First-principles data

Formula & Space group & Method & Heat of formation [eV atom⁻¹] \\
\hline
Au3Cd4 & I-43d & r²SCAN & -0.2 \\